DFT results

* tetragonal AuIn3Sb2Te2 (space group P-4m2): PET-MAD-S 1.6 (machine-learned potential) (remark: without LO-TO splitting) highest zone-center phonon frequency 177 cm-1
* monoclinic MnSnSe4 (space group P2/m): r2SCAN+rVV10 (remark: without LO-TO splitting) highest zone-center phonon frequency 278 cm-1
* BaCu2F8 (space group C2): r2SCAN (remark: without LO-TO splitting) highest zone-center phonon frequency 653 cm-1
* trigonal Cd3Ga3Te2SeI3 (space group P31m): PET-OMat-S+D3(BJ) (machine-learned potential) (remark: without LO-TO splitting) highest zone-center phonon frequency 252 cm-1